Computed values

BBe₂O₆Ta (Ibam, orthorhombic) by HSE06 => calculated least direct gap 4.94 eV
HfLa₂O₄ (P3m1, trigonal) by r2SCAN => volume 17.4 Å³/atom